{"formula": "Fe4Al3Si", "sg": "#123", "xc": "DFT-r2SCAN", "total magnetic moment [μB/formula unit]": 0.00}
{"formula": "CuPF6", "sg": "R-3", "xc": "DFT-r2SCAN", "net moment [μB/formula unit]": 0.00}
{"formula": "Cd2Cr2O5", "sg": "#46", "xc": "DFT-r2SCAN", "remark": "another spin order may be lower", "magnetic moment [μB/formula unit]": 6.00}
{"formula": "Sc3MgAl", "sg": "#63", "xc": "r2SCAN+rVV10", "magnetic moment [μB/formula unit]": 0.00}